Calculated properties

orthorhombic Au$_2$Ba$_2$Sn$_3$ (Cmcm) was studied in r²SCAN, where its reflectance (450 nm) equals 49 %, its reflectance (550 nm) equals 55 %, its reflectance (633 nm) equals 51 % and its reflectance (650 nm) equals 50 %. Within r²SCAN+rVV10, Cs3Sr2Br4Cl3 (Imm2) is found to have a computed least direct gap of 5.10 eV. Within the RPA on formation and cohesion (on r²SCAN's orbitals), hexagonal Cu$_4$GaSn (P-6m2) (remark: from white Sn) is found to have a formation energy by the RPA of 0.009 eV per atom. Within r²SCAN+SOC, electrons as charge carriers in monoclinic YPO$_4$ (yttrium orthophosphate) (P2$_1$/c) is found to have a highest power factor over relaxation time (300 K) of 9.5 ×10¹⁰ W/(m K² s), a highest power factor over relaxation time (600 K) of 19 ×10¹⁰ W/(m K² s) and a highest power factor over relaxation time (900 K) of 22 ×10¹⁰ W/(m K² s). orthorhombic Lu$_2$Mn$_3$NiSi$_4$ (C222) was studied in HSE (remark: doubtful), where its lowest optical phonon at the zone centre (negative if imaginary) equals 91.53 cm⁻¹. monoclinic HfN$_6$Np$_3$Zr$_2$ (C2/m) was studied in r²SCAN, where its plasma frequency equals 2.26 eV, its rms Fermi velocity equals 2.49 ×10⁵ m/s, its resistivity times mean free path equals 25.8 ×10⁻¹⁶ Ω m², its lowest plasma frequency equals 2.02 eV, its highest plasma frequency equals 2.42 eV and its resistivity times mean free path along best axis equals 21.6 ×10⁻¹⁶ Ω m². SrHfV2O8 (C2/m) (+0.75% uniaxial strain along [001]) was studied in GGA-PBEsol, where its volume equals 15.3 Å³/atom. Within HSE, the complex formed by an aluminum atom occupying a hafnium lattice site and a carbon atom occupying an oxygen lattice site in HfZrO$_4$ (hafnium zirconate) (Pc) (ordered alloy phase) (remark: the host may rearrange around Al_Hf–C_O(+5); Al_Hf–C_O(+5) may not be converged; the host may rearrange around Al_Hf(+1); the host may rearrange around C_O(+6); C_O(+6) may not be converged) is found to have a binding energy (positive if they attract) (Fermi level at the host's own trapped hole's level) of 2.27 eV.